Task: estimate the DFT (r2SCAN) result for GaAl2N3 in P63mc.
Answer: volume of the unit cell (12 atoms) 128.8 Å³ and volume per atom 10.73 Å³

Q: What does DFT (PBEsol) give for Na3LiO2 in Pn-3m?
A: The cell volume V is 153.9 Å³ and the number of formula units Z is 2.

Q: What does r²SCAN+D3(BJ) give for Cu2InAlO4 in P-3m1?
A: The unit-cell volume is 92.98 Å³ and the number of atoms in the cell is 8.

Q: What does hybrid DFT (HSE06) give for Zn4MnSe4Te in I-4?
A: The cell volume V is 496.7 Å³ and the number of formula units Z is 2.

Task: estimate the MACE-MPA-0 (machine-learned potential) result for the iron aluminum boride FeAl2B6 in R-3m.
Answer: unit cell volume (hexagonal axes) 220.4 Å³, number of atoms in the cell 27 and volume per atom 8.163 Å³

Task: estimate the DFT (r2SCAN) result for intermetallic CaSc2In3 in P4/mmm.
Answer: cell volume (6 atoms) 144.9 Å³ and volume per atom 24.15 Å³

Task: estimate the r²SCAN+D4 result for TaSe in R-3m.
Answer: unit cell volume (hexagonal axes, 12 atoms) 255.7 Å³

Task: estimate the GFN1-xTB (tight binding) result for TiPt2S2Se4 in P3m1 (remark: doubtful: it relaxed to a cell whose proportions differ from the given one's by over 8%).
Answer: conventional cell volume (9 atoms) 160.9 Å³ and volume per atom 17.88 Å³

Task: estimate the r²SCAN+rVV10 result for the sodium ruthenium phosphide NaRu2P2 in I4/mmm.
Answer: volume of the conventional unit cell 152.8 Å³ and number of formula units Z 2

Q: What does PET-MAD-S 1.6 (machine-learned potential) give for TaBGe2 in R3m?
A: The volume of the conventional unit cell (hexagonal axes) is 182.4 Å³, the number of formula units Z is 3 and the volume per atom is 15.20 Å³.

Task: estimate the DFT (r2SCAN) result for Chevrel-phase SrMo6S8 (remark: doubtful: the cell's symmetry or starting geometry may have kept it from a lower structure).
Answer: cell volume V (hexagonal axes, Z = 3) 868.5 Å³

Q: What does DFT (r2SCAN) give for Ti7B10C2 in R-3m?
A: The cell volume (hexagonal axes) is 505.0 Å³ and the number of formula units Z is 3.

Task: estimate the SevenNet-0 (machine-learned potential) result for the yttrium boride YB12 in Fm-3m.
Answer: volume of the unit cell 421.8 Å³ and number of formula units Z 4

Q: What does HSE06+D3(BJ) give for AlS in R-3m?
A: The volume of the conventional unit cell (hexagonal axes, 12 atoms) is 250.5 Å³.

Q: What does DFT (r2SCAN) give for intermetallic Nb5WMn4 in P4/mmm?
A: The unit-cell volume (10 atoms) is 148.0 Å³.

Task: estimate the PET-OMAD-S (machine-learned potential) result for intermetallic Hf11Ru in Immm.
Answer: cell volume V 497.5 Å³ and number of formula units Z 2

Q: What does DFT (r2SCAN) give for Ti4GeB4N in P63/mmc?
A: The cell volume V (20 atoms) is 204.8 Å³ and the volume per atom is 10.24 Å³.

Q: What does PBE+U give for the strontium dysprosium manganese oxide SrDy2MnO5 in P4/mbm?
A: The volume of the unit cell (18 atoms) is 240.8 Å³.

Task: estimate the DFT (PBEsol) result for Ca2LaLu in P4mm.
Answer: unit-cell volume (4 atoms) 141.5 Å³

Task: estimate the r²SCAN+rVV10 result for the strontium yttrium silver sulfide SrYAgS3 in C2/m.
Answer: cell volume V (24 atoms) 551.0 Å³

Task: estimate the PET-OMat-S (machine-learned potential) result for TaNiGe in Pnma.
Answer: conventional cell volume 171.3 Å³, number of atoms in the cell 12 and volume per atom 14.28 Å³

Task: estimate the MACE-MPA-0 (machine-learned potential) result for CaTi2O5 in C2.
Answer: unit-cell volume (Z = 6) 588.1 Å³

Task: estimate the DFT (PBEsol) result for intermetallic NiBi in Cmcm.
Answer: unit cell volume 146.1 Å³ and number of formula units Z 4

Task: estimate the HSE12s result for Hf3ZrC2N2 in P4mm.
Answer: volume of the conventional unit cell (8 atoms) 96.71 Å³ and volume per atom 12.09 Å³